DFT results

## La2Hf3O9 (I23, cubic), vanadium on the Hf site, 1 in 6
DFT-PBEsol results
ΔE_sub: 3.05 eV

## Al2O3-SiO2 glass (molar ratio 42.9:57.1)
r2SCAN+rVV10 results
remark: a learned potential made the glass
isochoric specific heat capacity from harmonic phonons at 100 K: 0.241 J/(g K)
isochoric specific heat capacity from harmonic phonons at 150 K: 0.406 J/(g K)
isochoric specific heat capacity from harmonic phonons at 200 K: 0.549 J/(g K)
isochoric specific heat capacity from harmonic phonons at 250 K: 0.668 J/(g K)
isochoric specific heat capacity from harmonic phonons at 300 K: 0.765 J/(g K)
isochoric specific heat capacity from harmonic phonons at 400 K: 0.906 J/(g K)

## RaIrF6 (R-3, rhombohedral)
DFT-r2SCAN results
average Bader charge of Ra: 1.82 e
average Bader charge of Ir: 2.16 e
average Bader charge of F: -0.66 e

## V3Co5 (Cmmm)
DFT-r2SCAN results
elastic constant C11: 303 GPa
elastic constant C12: 195 GPa
elastic constant C13: 175 GPa
elastic constant C22: 346 GPa
elastic constant C23: 109 GPa
elastic constant C33: 307 GPa

## Hg2BeTe3 (Cmc21)
r2SCAN's bands fitted to HSE06's (with spin-orbit coupling) results
input bandgap (HSE06+SOC): 0.87 eV

## Y2Rh4Ga3Ge (P-4m2)
DFT-r2SCAN results
spectral width of the indefinite-permittivity range: 0.00 eV
average interband contribution to Im(ε) in the 800–2500 nm range: 39

## UNSe (P4/nmm, tetragonal)
DFT-HSE06 results
computed band gap in one spin channel: 0.59 eV

## SrGaSi (P63/mmc)
DFT-r2SCAN results
remark: metallic, and in good metals electrons carry most of the heat
K/μ: 1.27
longitudinal sound velocity: 5.24 km/s
shear-wave speed c_s: 3.25 km/s
mean sound velocity v_m: 3.58 km/s
Θ_D: 370 K
amorphous limit of the lattice thermal conductivity: 0.79 W/(m K)

## Rh5Ir6Cu (Immm)
DFT-r2SCAN results
average interband contribution to Im(ε) in the 800–2500 nm range: 130

## wurtzite GaN (P63mc), Se on N's site, in the growth that favours it most
r2SCAN with HSE06 band edges results
remark: further charges may be stable
defect formation energy at the valence band maximum (q = +1): 0.45 eV
defect formation energy at the valence band maximum (q = 0): 3.62 eV

## alpha-tin monoxide, dilute Sr_Sn defect
r2SCAN+rVV10 results
enthalpy of solution at saturation: 0.90 eV
solute relaxation volume: 5.1 Å³ per solute atom

## rutile germania, V_Ge-H_i associate
DFT-r2SCAN results
remark: the host may rearrange around v_Ge–H_i(0); v_Ge–H_i can rearrange into a lower defect; the host may rearrange around v_Ge(-1); v_Ge can rearrange into a lower defect
binding energy E_b for (V_Ge-H_i)[0] from V_Ge[-1] + H_i[+1] (> 0 is attractive): 2.34 eV